First-principles data

formula; space group; case; method; remark; result
Sc3Pd2Ni; P4/mmm; -3% uniaxial strain along [110]; optB88-vdW; doubtful; strain energy E_s 5.202 meV atom⁻¹
B1 indium nitride; -; under biaxial strain of -0.8% in the (110) plane; rSCAN; -; "strain energy E_s 2.094 meV atom⁻¹; average in-plane stress (σ_xx + σ_yy)/2 (tensile > 0) -3.188 GPa"
MoSi2-type Au2Al; I4/mmm; +3% biaxial strain in the (110) plane; DFT-r2SCAN; doubtful; strain energy E_s 12.96 meV atom⁻¹
TaWCo6; Pmm2; +1% biaxial strain in the (001) plane; PET-OMat-S (machine-learned potential); -; "strain energy E_s 3.107 meV atom⁻¹; average in-plane stress (σ_xx + σ_yy)/2 (tensile > 0) 4.139 GPa"
sodium iron trifluoride; Cmcm, orthorhombic; under uniaxial strain of -1% in the [010] direction; SevenNet-0 (machine-learned potential); -; "strain energy E_s 0.216 meV atom⁻¹; uniaxial tensile stress (negative in compression) -0.561 GPa"
CoPS; Pmn21; +2% uniaxial strain along [100]; DFT (LDA); -; "strain energy E_s 4.195 meV atom⁻¹; uniaxial tensile stress (negative in compression) 5.247 GPa"
ordered Cu₅Al₀.₅In₀.₅; P6̄2m, hexagonal; under biaxial strain of +2% in the (0001) plane; PET-OMat-S (machine-learned potential); -; "strain energy E_s 6.992 meV atom⁻¹; average in-plane stress (σ_xx + σ_yy)/2 (tensile > 0) 4.191 GPa"
3R-molybdenum diselenide; -; +2.4% biaxial strain parallel to (0001), zero out-of-plane strain; GFN1-xTB (tight binding); doubtful: it relaxed to a cell whose proportions differ from the given one's by over 8%; "strain energy E_s 11.25 meV atom⁻¹; average in-plane stress (σ_xx + σ_yy)/2 (tensile > 0) 3.542 GPa"
yttrium disilicide; P6/mmm, hexagonal; under uniaxial strain of +3.6% in the [11̄00] direction; DFT-HSE06; doubtful; strain energy E_s -13.98 meV atom⁻¹
Cd2Zn4STe2Se3; Cm; -1% biaxial strain in the (001) plane; DFT-PBEsol; -; "strain energy E_s 1.876 meV atom⁻¹; average in-plane stress (σ_xx + σ_yy)/2 (tensile > 0) -1.108 GPa"
Mg₃S₄Sn; P4/mmm, tetragonal; strained +3.6% in shear between [100] and [001]; CHGNet 0.3.0 (machine-learned potential); -; "strain energy E_s 0.414 meV atom⁻¹; stress in shear 0.294 GPa"
Cu₇Ni₅; P3m1, trigonal; under biaxial strain of +1.2% in the (0001) plane; MEAM (force field); -; "strain energy E_s 3.277 meV atom⁻¹; average in-plane stress (σ_xx + σ_yy)/2 (tensile > 0) 3.697 GPa"